Computed values

r2SCAN+rVV10 gives monoclinic Lu2SnTe4 (C2/m, #12) a unit cell volume of 465.4 Å³ and a number of atoms in the cell of 14.

DFT-r2SCAN predicts that rhombohedral Fe2S3 (R-3c, #167) has a unit cell volume (hexagonal axes) of 508.8 Å³, a number of formula units Z of 6 and a volume per atom of 16.96 Å³.

DFT-r2SCAN predicts that Fe9BeAl17 (P4/mmm) has a unit cell volume of 672.3 Å³ and a number of formula units Z of 2.

DFT-r2SCAN gives Sn2Zn3O5 (Imm2) a unit cell volume (20 atoms) of 310.0 Å³.